DFT results

r2SCAN meta-GGA predicts that Sr2Cu6ZnAl (space group C2/m) has an electrons per atom (filled shells, Cu 3d) of 9.8, a band centre from the Fermi level (filled shells, Cu 3d) of -3.15 eV, an electrons per atom (filled shells, Zn 3d) of 10, a band centre from the Fermi level (filled shells, Zn 3d) of -7.47 eV, an electrons per atom (filled shells, Al 3p) of 3.0 and a band centre from the Fermi level (filled shells, Al 3p) of -2.54 eV.